DFT results

With r2SCAN meta-GGA, we obtain for LaFe2BiO6 (R-3) (remark: not the ground state) a magnetic moment per formula unit of 10.0 μB. Calculations on Ca$_{15}$Eu(O$_2$)$_{16}$ (#8) with r2SCAN meta-GGA (remark: the magnetic order is undecided) yield a magnetic moment per formula unit of 7.00 μB. With r2SCAN meta-GGA, we obtain for NaCoTiO4 (Pnma) a magnetic moment per formula unit of 0.00 μB. Calculations on ScPtCoIn (#216) with DFT-LDA (remark: other calculations of this phase find no net moment) yield a magnetic moment per formula unit of 0.91 μB. Calculations on Li7TmPt2 (P6/mmm) with r2SCAN meta-GGA (remark: 4f moments left out) yield a magnetic moment per formula unit of 0.00 μB. Calculations on Ni$_2$Ge$_3$O$_8$ (#64) with r2SCAN+U yield a magnetic moment per formula unit of 0.00 μB. With TM, we obtain for FePdTe4 (P2/m) (remark: other calculations of this phase find no net moment) a magnetic moment per formula unit of 0.59 μB. Calculations on ScCoP (#62) with r2SCAN meta-GGA yield a magnetic moment per formula unit of 0.88 μB.